{"formula": "RbYS2", "sg": "R-3m", "case": "+0.8% biaxial strain in the (0001) plane", "xc": "PBEsol", "shear modulus (Hill average) [GPa]": 28.28, "Young's modulus (Hill average) [GPa]": 70.04, "elastic constant C11 [GPa]": 87.47, "elastic constant C12 [GPa]": 23.35, "elastic constant C13 [GPa]": 25.13}
{"formula": "ordered GaP0.5Sb0.5", "sg": "P-4m2", "xc": "PBEsol", "shear modulus (Hill average) [GPa]": 38.55, "Young's modulus (Hill average) [GPa]": 96.43, "elastic constant C11 [GPa]": 122.5, "elastic constant C12 [GPa]": 25.61, "elastic constant C13 [GPa]": 45.39, "elastic constant C33 [GPa]": 102.6}